Calculated properties

Sb3 Sc6 Se2 Te1 in C2/m, No. 12 by r²SCAN -> volume 23.8 Å3/atom
ordered Mg$_{0.75}$Zn$_{0.25}$Se in P$\bar{4}$3m, No. 215, Se-on-Zn antisite by r²SCAN+rVV10 with HSE06 band edges -> ZPL position for hole capture by a center of charge -1 2.21 eV, lattice relaxation energy for hole capture by the -1 charge state 1.07 eV, ⟨ħω⟩ (h⁺ capture, initial q = -1) 16 meV, Huang–Rhys factor S (lower bound, hole capture, q = -1) 65.8, classical hole capture barrier from the configuration coordinate diagram (initial charge -1) 0.31 eV, free-to-bound emission peak (radiative hole capture, initial q = -1) 1.15 eV
Na2Th3Te6 in C2/m by r²SCAN+rVV10 -> formation energy -1.31 eV atom⁻¹
N3 W1 Y1 in C2/c, No. 15, N-site vacancy, on the 8f position with (x, y, z) = (0.13, 0.24, 0.15) by r²SCAN with HSE06 band edges (remark: further charges may be stable) -> double donor level (2+/+) above E$_v$ 1.00 eV, double donor level (2+/+) below E$_c$ 2.37 eV, donor level (+/0) above E$_v$ 2.57 eV, donor level (+/0) below E$_c$ 0.81 eV
Au6 Ba2 Sr1 in P$\bar{3}$1m, No. 162, neutral O at an interstitial site, vs. pure elements, 27 atoms/cell by mBEEF (remark: doubtful: it includes the strain energy of another functional's geometry) -> formation energy E$_f$ -2.11 eV
SrPa2Se6 in P-31m by r²SCAN+rVV10 -> volume 32.0 Å3/atom
In1 O3 Si1(0001) slab in P$\bar{3}$1m, No. 162, terminated by In over 3 O, from the bulk band edges by HSE06 -> E$_{vac}$ − E$_{CBM}$ 2.05 eV
F6 Ge1 Ni1 in R$\bar{3}$, No. 148 by r²SCAN (remark: without scattering by spins) -> κ$_{ph}$,a (300 K, r2SCAN BTE) 8.17 W/(m·K), r2SCAN lattice thermal conductivity κ$_L$ in the b direction at 300 K from the phonon Boltzmann equation 8.17 W/(m·K), c-axis phonon thermal conductivity κ$_{ph}$ at T = 300 K (Boltzmann transport equation, r²SCAN meta-GGA) 11.16 W/(m·K), isotropic average of the lattice thermal conductivity tensor at 300 K without isotopic disorder (phonon Boltzmann equation, r2SCAN meta-GGA) 9.22 W/(m·K), highest principal lattice thermal conductivity (LTC) at 300 K from an r2SCAN phonon BTE calculation 11.16 W/(m·K)
V12Al3C8 in P63/mcm by r²SCAN -> volume 10.8 Å3/atom
Cu1 La3 S7 Sn1 in P6$_3$, No. 173, temp. 600 K by r²SCAN -> frequency at 50% cumulative lattice thermal conductivity for 100 nm grains 38 cm⁻¹, frequency at 90% cumulative lattice thermal conductivity for 100 nm grains 91 cm⁻¹
Ga2 S1 Te2 in Cc, No. 9 by phonons at Γ and the response to a field (r²SCAN+rVV10) -> ε$_{static}$ as supplied to AMSET 11.5, effective energy of the polar optical phonons 24 meV
Br2 F4 Pb3 in P$\bar{3}$m1, No. 164 by r²SCAN -> formation energy -2.10 eV atom⁻¹
Zr$_x$Hf$_{1-x}$O$_2$ (x = 0.1) in P2$_1$/c, No. 14, randomly mixed alloy by HSE06 -> theoretical band gap with SOC 5.58 eV, theoretical direct band gap 5.65 eV, theoretical bowing parameter b of the energy gap 0.61 eV
Au1 Cu4 Sc5 in P4/mmm, No. 123 by r²SCAN -> unscreened Drude plasma energy 4.99 eV, lowest principal unscreened plasma frequency 4.17 eV, ħω of the lowest plasmon 12.74 eV, quasi-static Q$_{LSPR}$ (−ε$_1$/ε$_2$) at 633 nm 0.49, solar absorptance α$_s$ (opaque) 40 %, visible light transmittance of a 10 nm film 55 %
Bi1 S3 Sc1 in R3c, No. 161, S$_\text{i}$ diffusion, path: the easiest by r²SCAN on a learned potential's paths -> activation barrier for hopping 0.45 eV
Rb3Li2PdF9 in P-3m1 by r²SCAN -> electric field gradient (EFG) V$_{zz}$ at lithium nuclei 0.28 ×10²¹ V/m², asymmetry parameter η of the Li EFG tensor 0.00, absolute value of the nuclear quadrupole coupling constant of lithium 0.267 MHz, highest ν$_{NQR}$(Li) 0.133 MHz